Calculated properties

Formula  Space group  Functional  Remark  Result
NpMo6S8  R-3  DFT (r2SCAN)  the magnetic order is undecided  net moment 0.00 μB per formula unit
Ba2TaMoO6  Pmma  DFT (r2SCAN)  -  total spin moment per formula unit 0.00 μB
GdCu$_{4}$Al intermetallic  Cmmm  DFT (r2SCAN)  -  total magnetic moment 0.00 μB/formula unit
K4CrSe2Cl3  R-3m  DFT (r2SCAN)  the magnetic order is undecided  net magnetic moment 3.0 μB per formula unit
samarium thorium nitride (SmTh$_{3}$N$_{4}$)  Pm$\bar{3}$m  DFT (r2SCAN)  4f moments left out  net magnetic moment 0.00 μB per formula unit
zirconium tungsten gallium boride (Zr$_{4}$W$_{2}$GaB$_{10}$)  P$\bar{6}$m2  DFT (r2SCAN)  -  total spin moment per formula unit 0.00 μB
cesium silver tin telluride (CsAgSn$_{15}$Te$_{15}$)  P1  r²SCAN+rVV10  -  magnetic moment per formula unit 0.00 μB
barium zinc palladium oxide (Ba$_{2}$ZnPdO$_{4}$)  C2/c  DFT (r2SCAN)  -  magnetic moment 0.00 μB per formula unit
TiTa$_{15}$Pt$_{16}$Ga$_{16}$ intermetallic  I$\bar{4}$3m  DFT (r2SCAN)  -  magnetic moment 0.00 μB/formula unit
strontium niobium oxide (Sr$_{4}$Nb$_{3}$O$_{10}$)  I4/mmm  DFT (r2SCAN)  -  total magnetic moment 0.00 μB per formula unit
NaHg$_{3}$O$_{3}$I  R$\bar{3}$  r²SCAN+rVV10  -  total spin moment 0.00 μB/formula unit
RbKTeSe$_{2}$  P2$_{1}$/c  DFT (r2SCAN)  -  magnetic moment 0.00 μB per formula unit
B2 LuAu  -  DFT (r2SCAN)  -  magnetic moment 0.00 μB/formula unit
SnGe2Cl4  P-3m1  HSEsol  -  net magnetic moment 0.00 μB/formula unit
zinc aluminum tantalum sulfide (ZnAl$_{2}$TaS$_{6}$)  I4$_{1}$md  r²SCAN+rVV10  -  total magnetic moment 0.00 μB/formula unit
bismuth scandium oxide (BiScO$_{3}$)  Pnma  r²SCANh  -  magnetic moment 0.00 μB per formula unit
indium tungsten oxide (InWO$_{3}$)  C2/c  DFT (r2SCAN)  -  net moment 0.00 μB per formula unit
LiMnSi$_{2}$O$_{6}$  Cmce  r²SCAN+U  -  magnetic moment per formula unit 0.00 μB
yttrium aluminum oxide (Y$_{3}$AlO)  Pm$\bar{3}$m  DFT (r2SCAN)  -  magnetic moment 0.00 μB per formula unit
Pb2MnOsO8  Cmmm  DFT (r2SCAN)  -  magnetic moment 0.00 μB/formula unit
half-Heusler TiPtGe  F$\bar{4}$3m  r²SCAN+rVV10  -  total spin moment 0.00 μB per formula unit
zinc aluminum tantalum nitride (Zn$_{2}$Al$_{2}$TaN$_{5}$)  Cc  DFT (r2SCAN)  -  total spin moment 0.00 μB/formula unit
zirconium vanadium nitride (Zr$_{2}$V$_{3}$N$_{3}$)  C2  DFT (PBE)  -  magnetic moment 0.00 μB/formula unit
aluminum niobium nitride (AlNb$_{2}$N$_{3}$)  P6$_{3}$/mmc  DFT (r2SCAN)  -  net moment 0.00 μB/formula unit
ZnB2O4  #148  DFT (r2SCAN)  -  net moment 0.00 μB per formula unit
Cu3Cd2O5  Cmmm  r²SCAN+U  -  net magnetic moment 0.00 μB per formula unit
Cs$_{3}$Hg$_{4}$ intermetallic  C2/m  r²SCAN+rVV10  -  net moment per formula unit 0.00 μB
Au3Ni4  C2/m  LAK  another spin order may be lower  net magnetic moment 3.08 μB per formula unit
Rb$_{2}$Na$_{16}$Ba intermetallic  R3m  r²SCAN+rVV10  -  net moment 0.00 μB per formula unit
monoclinic lithium sulphate  -  DFT (r2SCAN)  -  total spin moment 0.00 μB/formula unit
calcium cobalt oxide (CaCo$_{4}$O$_{5}$)  Cmc2$_{1}$  r²SCAN+U  -  total magnetic moment 0.00 μB/formula unit
rubidium uranium plutonium oxide (Rb$_{4}$U$_{3}$PuO$_{12}$)  I4/mmm  r²SCAN+U  -  magnetic moment 0.00 μB per formula unit